Calculated properties

r2SCAN gives Na3RhH4 in Cmcm, orthorhombic an effective electron mass in the a direction of 0.17 mₑ, a m_e* along b of 0.88 mₑ and an electron effective mass along [001] of 1.1 mₑ.